DFT results

formula	space group	case	method	median free path (heat carriers) [nm]	median speed (heat carriers) [km/s]	median lifetime (heat carriers) [ps]
AuBr	P42/ncm	at 300 K	r²SCAN+rVV10	3.6	1.0	3.3
Ni2FeRhO6	R3	at 600 K	r²SCAN+U	22	3.6	4.7
Ba2AgTeO6	I4/m	at 300 K	r2SCAN meta-GGA	14	2.2	6.0
β-trisilicon tetranitride	-	at 600 K	r2SCAN meta-GGA	81	5.8	14
MnCrAsO6	P42nm	at 600 K	r²SCAN+U	38	4.6	7.2
Ba5P2O2	Ima2	at 300 K	r²SCAN+rVV10	4.0	1.6	3.1